Calculated properties

Compound	Symmetry	Functional	ε1 at 633 nm	Imaginary part of the dielectric constant at a wavelength of 633 nm
Sr2NiRh3Ga4	P-4m2	r2SCAN	-8.3	16